Computed values

TlAg6F12 (R-3) by r2SCAN → unit cell volume (hexagonal axes) 861.8 Å³, number of atoms in the cell 57, volume per atom 15.12 Å³
orthorhombic Zn₈N₄HF₃ (C222, no. 21) by HSE06 → unit cell volume (Z = 2) 352.2 Å³
orthorhombic Al₂NiTb (Cmcm, no. 63) by r2SCAN → unit cell volume (16 atoms) 284.5 Å³, volume per atom 17.78 Å³
tetragonal Pd₂HfSr (P4/mmm, no. 123) by PBEsol → unit cell volume (4 atoms) 84.71 Å³
tetragonal AgZrMg₄ (P4/mmm, no. 123) by r²SCAN+rVV10 → unit cell volume 123.0 Å³, number of formula units Z 1
PdAg7 (Fm-3m) by PET-OMAD-S (machine-learned potential) → unit cell volume (Z = 4) 521.7 Å³
tetragonal Ru₂ScRbO₆ (I-42m, no. 121) by PBEsol → unit cell volume (Z = 2) 228.8 Å³
tetragonal ordered CuTe₀.₅Se₀.₅ (P4mm, no. 99) by r2SCAN → unit cell volume (4 atoms) 85.40 Å³
orthorhombic TaSbO₅ (Cmcm, no. 63) by PBE → unit cell volume (Z = 4) 526.6 Å³
TlGaSeTe (R3m) by r²SCAN+D3(BJ) → unit cell volume (hexagonal axes) 361.1 Å³, number of formula units Z 3
hexagonal CdRb₆O₄ (P6₃mc, no. 186) by r²SCAN+rVV10 → unit cell volume (22 atoms) 481.8 Å³
orthorhombic Ir₂Mn (Cmcm, no. 63) by r2SCAN (remark: not the ground state; doubtful) → unit cell volume 156.3 Å³, number of formula units Z 4
Mg2Zn3S5 (I4/mmm) by PBEsol → unit cell volume 329.0 Å³, number of formula units Z 2
KPd4F4 (Cmmm) by r2SCAN → unit cell volume 269.5 Å³, number of formula units Z 2
monoclinic InTeI (P2₁/c, no. 14) by PBE+D3(BJ) → unit cell volume 453.0 Å³, number of atoms in the cell 12
orthorhombic Ca₄O₂F₆ (Cmmm, no. 65) by r²SCAN+rVV10 → unit cell volume (Z = 2) 314.6 Å³, volume per atom 13.11 Å³